First-principles data

We ran DFT-r2SCAN on Sn3Cu8Mg (space group P3m1) and found that its interband ε2 (0.5 eV) is 123, its interband ε2 (0.75 eV) is 86, its interband ε2 (1 eV) is 62, its interband ε2 (1.25 eV) is 51, its interband ε2 (1.5 eV) is 43 and its interband ε2 (2 eV) is 24.